Computed values

Task: estimate the PBEsol result for trigonal GeSi3O8 in P312, trigonal.
Answer: volume of the conventional unit cell 391.9 Å³ and number of formula units Z 2